Computed values

According to DFT-r2SCAN, tetragonal Sr₃Ru₂O₇ (remark: metallic, and in good metals electrons carry most of the heat) has a ratio of bulk modulus to shear modulus of 1.93, a longitudinal wave speed c_L of 6.58 km s⁻¹, a transverse sound velocity of 3.64 km s⁻¹, an average speed of sound of 4.06 km s⁻¹, a Θ_D of 512 K and a minimal lattice thermal conductivity (k_min) of 1.4 W/(m K).